We ran r²SCAN+U on CrVO3 (R3c, rhombohedral) and found that its volume of the conventional unit cell (hexagonal axes, 30 atoms) is 297.6 Å³.